{"formula": "TiNb7", "sg": "No. 139", "xc": "r²SCAN", "σ_abs/V for a small spherical nanoparticle in water at λ = 400–700 nm [μm²/μm³]": 14, "σ_abs/V for a small spherical nanoparticle in water at λ = 700–1350 nm [μm²/μm³]": 3.9}
{"formula": "Ru3Al2Ge", "sg": "No. 65", "xc": "r²SCAN", "11 component of the elastic stiffness tensor in Voigt notation [GPa]": 391, "12 component of the elastic stiffness tensor in Voigt notation [GPa]": 145, "13 component of the elastic stiffness tensor in Voigt notation [GPa]": 153, "22 component of the elastic stiffness tensor in Voigt notation [GPa]": 394, "23 component of the elastic stiffness tensor in Voigt notation [GPa]": 156, "33 component of the elastic stiffness tensor in Voigt notation [GPa]": 388}
{"formula": "CoTeSe", "sg": "No. 198", "xc": "r²SCAN", "plasma frequency ωp [eV]": 1.85, "root mean square (RMS) electron velocity on the Fermi surface [×10⁵ m/s]": 2.69, "product of resistivity and mean free path [×10⁻¹⁶ Ω m²]": 43.3, "current spin polarisation P [%]": 92}
{"formula": "La2MgZrO6", "sg": "No. 14", "case": "temperature: 300 K", "xc": "r²SCAN", "grain-interior phonon thermal conductivity parallel to a at 100 nm grain size [W m⁻¹ K⁻¹]": 2.6, "intragrain lattice thermal conductivity along b for a grain size of 100 nm [W m⁻¹ K⁻¹]": 2.2, "κL ∥ c (within one 100 nm grain) [W m⁻¹ K⁻¹]": 2.6}